Simulation summary

MgRh2Bi4 (space group R-3m), (10-11) surface, 7.7 Å film
functional: HISS
mean density of states in a window of roughly ±0.2 eV centred on E_F: 0.437 states/eV per atom

Ni2Sc2O7 (space group #227), mobile holes (h⁺)
functional: r²SCAN+U + SOC
remark: The undoped crystal's own electrons and holes change the coefficient by 10 μV/K or more up to 10¹⁹ per cm³ at 900 K, and the second set's often at heavier doping and lower temperature too. Those values hang on the gap, and on giving electrons and holes the same relaxation time. HSE06 gives these bands a gap of 1.99 eV
300 K Seebeck coefficient when doped to 1e+18 carriers per cubic centimeter: 685 uV/K
300 K Seebeck coefficient when doped to 1e+19 carriers per cubic centimeter: 487 uV/K
300 K Seebeck coefficient when doped to 1e+20 carriers per cubic centimeter: 292 uV/K
300 K Seebeck coefficient when doped to 1e+21 carriers per cubic centimeter: 119 uV/K

Cd7ZnTe8 (space group F-43m)
functional: the study of doping limits (r²SCAN+rVV10, against HSE06's band edges)
n-type doping limit below the conduction band minimum: -0.16 eV
VBM-referenced Fermi energy at the hole-doping limit: -0.25 eV

Mg7Si2Bi2 (space group #166), temperature: 900, bands: hse06, carriers: holes, doping: 19
functional: AMSET without the carriers' screening of phonons (r²SCAN's bands fitted to HSE06's, with spin-orbit coupling)
Seebeck coefficient calculated with AMSET at 900 K and a hole concentration of 10¹⁹ cm⁻³: -120 uV/K
AMSET-calculated p-type power factor maximized over carrier concentration at 900 K: 10.9 μW/(cm K²)
AMSET best-axis power factor S²σ at optimal hole doping at 900 K: 13.2 μW/(cm K²)
AMSET peak σS² along the most favorable axis divided by σS² along the least favorable axis at equal p-type doping and 900 K: 2.1
p-type zT_max at 900 K for an assumed κ_lat: 0.30

SrIr4SnP2 (space group #123)
functional: HSE06
calculated band gap: 0.0 eV

ScPd2Al (space group #194)
functional: r2SCAN
average volume per atom: 17 A^3/atom

RbY(SeO3)Cl2 (space group P-1), (011) surface, ending in Cl over O, from the bulk band edges
functional: r2SCAN
surface ionization potential (IP): 7.7 eV

huanzalaite (magnesium wolframate), carbon replacing oxygen, 4g (0.28, 0.39, 0.06)
functional: r²SCAN with HSE06 band edges
remark: further charges may be stable
number of unpaired electrons (q = +4): 0.00
number of unpaired electrons (q = +2): 0.00
number of unpaired electrons (q = -1): 1
number of unpaired electrons (q = -2): 0.00

half-Heusler ErPtSb, mobile holes (h⁺)
functional: r²SCAN + SOC
remark: The undoped crystal's own electrons and holes change the coefficient by 10 μV/K or more up to 10¹⁸ per cm³ at 300 K, up to 10¹⁹ at 600 K and up to 10¹⁹ at 900 K, and the second set's often at heavier doping and lower temperature too. Those values hang on the gap, and on giving electrons and holes the same relaxation time. In the DFT code and without spin-orbit coupling, HSE06 gives these bands a gap of 0.67 eV
300 K Seebeck coefficient when doped to 1e+18 carriers per cubic centimeter: 310 uV/K
300 K Seebeck coefficient when doped to 1e+19 carriers per cubic centimeter: 167 uV/K
300 K Seebeck coefficient when doped to 1e+20 carriers per cubic centimeter: 56 uV/K

Er2SiAt2 (space group #164)
functional: r²SCAN+rVV10
electron effective mass in the ab plane: 0.22 m_0
effective electron mass in the c direction: 1.7 m_0

digallium trisulfide (space group #178)
functional: r2SCAN
second-order elastic constant C11: 83.7 GPa
second-order elastic constant C12: 28.7 GPa
second-order elastic constant C13: 19.8 GPa
second-order elastic constant C33: 58.5 GPa
second-order elastic constant C44: 23.4 GPa

barium pentatitanate (space group #14), conduction-band electrons
functional: HSE06
900 K Seebeck coefficient when doped to 1e+18 carriers per cubic centimeter: -749 uV/K
900 K Seebeck coefficient when doped to 1e+19 carriers per cubic centimeter: -550 uV/K
900 K Seebeck coefficient when doped to 1e+20 carriers per cubic centimeter: -353 uV/K
900 K Seebeck coefficient when doped to 1e+21 carriers per cubic centimeter: -163 uV/K

Ti2Ta2Zn (space group #69)
functional: HSE06
remark: doubtful: it includes the strain energy of another functional's geometry
formation enthalpy: 0.0 eV per atom

CdIn4P4Se (space group R3m)
functional: r²SCAN+rVV10
remark: without LO-TO splitting
top zone-centre optical mode: 331 cm-1

Sc2HfZr3N6 (space group #12)
functional: r2SCAN
ρλ product along the least favorable axis: 11.8 ×10⁻¹⁶ Ω m²

Ni2TiSi (space group P63/mmc)
functional: r2SCAN
degree of elongation of the equilibrium particle shape: 1
flatness of the Wulff polyhedron: 1.09
largest {hkl} Wulff area fraction: 33 %
Wulff-shape surface energy Σγ_hkl A_hkl/ΣA_hkl: 2.452 J/m²
E_form (5 nm NP): -0.467 eV per atom
Wulff shape sphericity Ψ: 0.96

La2Ni3Ge (space group #187)
functional: PBEsol
lowest zone-center optical phonon frequency (negative if imaginary): 76.49 cm-1

Ca4Pd (space group #221)
functional: HSE06
lowest zone-center optical phonon frequency (negative if imaginary): 55.99 cm-1

TaFeAl2 (space group R3m)
functional: r2SCAN
formation enthalpy: -0.3 eV per atom

Y2Zn5Ga3 (space group #115)
functional: r2SCAN
mean Bader charge on yttrium atoms: 1.66 e
mean Bader charge on zinc atoms: -0.35 e
mean Bader charge on gallium atoms: -0.52 e

Sr2YAg5S6 (space group #12), nitrogen replacing sulfur, 4i site, fractional coordinates 0.13, 0, 0.45, growth regime where this defect forms most readily
functional: r²SCAN with HSE06 band edges
remark: further charges may be stable
energy of defect formation with the Fermi level at the gap centre: 3.68 eV

Ba4Cu2Au (space group #1), ordered P1 structure
functional: HSE06
mean density of states in a window of roughly ±0.4 eV centred on E_F: 0.659 states/eV per atom

K4Ge4As2SbP (space group #8)
functional: PBEsol
average volume per atom: 27 A^3/atom

triclinic niobium trisulphide, (10-2) facet, S-terminated, with a half layer of S, S, S, a half layer of Nb, S, S, S, a half layer of S and S beneath, from the bulk band edges
functional: HSE06
surface ionization potential (IP): 5.2 eV